Compound; Space group; Functional; Monolayer strain on release from the crystal [%]; Bulk layer spacing d [angstrom]; Closest interlayer contact distance [angstrom]
MoSeS; R3m, #160; r2SCAN+rVV10; 0.0; 6.34; 3.64